* PtZr$_{4}$C$_{2}$Cl$_{3}$ [C2/m, No. 12]: DFT-r2SCAN unit cell volume 726.8 Å³, number of atoms in the cell 40
* AlInB$_{6}$N$_{4}$P$_{4}$ [Pm, No. 6]: r2SCAN+D3(BJ) unit cell volume 212.4 Å³, number of formula units Z 1, volume per atom 13.27 Å³
* ε-FeSi-type nickel monosilicide: HSEsol unit cell volume 86.92 Å³, number of atoms in the cell 8
* Sc$_{3}$Zr$_{2}$N$_{4}$ [R$\bar{3}$m, No. 166]: DFT-r2SCAN unit cell volume (hexagonal axes) 355.6 Å³, number of atoms in the cell 27
* LiLaS$_{2}$ [R3m, No. 160]: DFT-PBEsol unit cell volume (hexagonal axes, 12 atoms) 284.3 Å³
* HfTi2O6 [C2]: SevenNet-l3i5 (machine-learned potential) unit cell volume (Z = 2) 233.4 Å³
* potassium hexachloroplumbate [P$\bar{3}$m1, No. 164]: DFT-r2SCAN unit cell volume 263.1 Å³, number of atoms in the cell 9
* Ta4NbC5 [R-3m]: DFT-r2SCAN unit cell volume (hexagonal axes) 333.6 Å³, number of atoms in the cell 30